DFT-r2SCAN run on Cs2GeClBr5 (I4mm) finished: unit cell volume (18 atoms) = 622.8 Å³
r²SCAN+D4 run on (C4H8O2)(C2I4) (P-1) finished: volume of the conventional unit cell (20 atoms) = 331.4 Å³
r²SCAN+rVV10 run on Cu2CrV3S8 (R-3m) finished: cell volume (hexagonal axes, 42 atoms) = 707.7 Å³
DFT-r2SCAN run on Mg3WO6 (P2_1/c) finished: volume of the conventional unit cell = 203.2 Å³, number of formula units Z = 2, volume per atom = 10.16 Å³
optB86b-vdW run on helvite (Be3Mn4Si3O12S) finished: unit cell volume (Z = 2) = 564.0 Å³
DFT-PBEsol run on magnesium metastannate (MgSnO3) (R32) finished: volume of the conventional unit cell (hexagonal axes) = 339.4 Å³, number of atoms in the cell = 30, volume per atom = 11.31 Å³
DFT-r2SCAN run on NiCu4C4 (P-3m1) finished: conventional cell volume (Z = 1) = 99.00 Å³, volume per atom = 11.00 Å³
DFT-HSE06 run on SnSiO4 (I-4) finished: volume of the conventional unit cell = 221.0 Å³, number of formula units Z = 2
MACE-MPA-0 (machine-learned potential) run on ScLuGa2O6 (P-3m1) finished: volume of the conventional unit cell (Z = 1) = 117.4 Å³
DFT-HSE06 run on Nb2MnFe2Al (Cmcm) (remark: doubtful) finished: cell volume = 364.6 Å³, number of formula units Z = 4
DFT-PBEsol run on NaH2As3O9 (P-1) finished: cell volume V = 351.5 Å³, number of formula units Z = 2
r²SCAN+D4+SOC run on SbAsTe3 (C2/m) finished: conventional cell volume = 620.8 Å³, number of atoms in the cell = 20
DFT (LDA) run on molybdenum (Mo) (Im-3m) finished: volume of the unit cell (2 atoms) = 30.16 Å³
DFT-r2SCAN run on Cs2US4 (I4/mmm) finished: conventional cell volume = 473.5 Å³, number of formula units Z = 2
DFT-r2SCAN run on GdPd2Al3 (P6/mmm) finished: unit cell volume = 105.8 Å³, number of atoms in the cell = 6, volume per atom = 17.63 Å³
PET-OMat-S (machine-learned potential) run on Cd2Hg2SeTe3 (P3m1) finished: unit cell volume = 281.0 Å³, number of atoms in the cell = 8
DFT-r2SCAN run on SrC3I (P2_1/m) finished: unit cell volume (Z = 4) = 378.0 Å³, volume per atom = 18.90 Å³
DFT-r2SCAN run on Cu2Nb8O21 (C2/m) finished: unit cell volume = 682.0 Å³, number of atoms in the cell = 62, volume per atom = 11.00 Å³
vdW-DF run on anatase hafnium oxide finished: cell volume (12 atoms) = 174.8 Å³
DFT-PBEsol run on V4Co2Ni3 (Fmm2) finished: unit cell volume = 406.5 Å³, number of atoms in the cell = 36, volume per atom = 11.29 Å³
PET-MAD-S 1.6+D3(BJ) (machine-learned potential) run on InGa3Se4 (Cm) finished: conventional cell volume = 410.1 Å³, number of atoms in the cell = 16, volume per atom = 25.63 Å³
DFT-r2SCAN run on Ba6Hf5TiO18 (Cmmm) finished: unit cell volume (60 atoms) = 855.6 Å³
MACE-MPA-0 (machine-learned potential) run on SrAg2Te2 (I4/mmm) finished: unit-cell volume (Z = 2) = 286.7 Å³
DFT-r2SCAN run on RbRh2TaO6 (R-3) finished: unit cell volume (hexagonal axes) = 488.1 Å³, number of atoms in the cell = 30
SevenNet-l3i5 (machine-learned potential) run on CaFeO2 (P4/mmm) finished: volume of the unit cell (4 atoms) = 51.61 Å³
mBEEF run on MoZr2TiN2 (Amm2) finished: unit cell volume = 166.8 Å³, number of formula units Z = 2
r²SCAN+rVV10 run on manganese oxyhydroxide (MnO(OH)) (Cm) finished: cell volume = 72.88 Å³, number of formula units Z = 2, volume per atom = 9.110 Å³
DFT-r2SCAN run on LaBiSe (I4/mmm) finished: unit cell volume (Z = 4) = 358.2 Å³
DFT-r2SCAN run on RbGeH3 (P21/m) finished: cell volume = 189.0 Å³, number of atoms in the cell = 10
r²SCAN+U run on Ba15AgCu8W8O48 (Pmm2) finished: conventional cell volume = 1082 Å³, number of atoms in the cell = 80
DFT-r2SCAN run on CaIrIn (Pnma) finished: volume of the unit cell (Z = 4) = 261.7 Å³
BEEF-vdW run on antimony sulfobromide (SbSBr) (Pnma) finished: cell volume V (Z = 4) = 367.6 Å³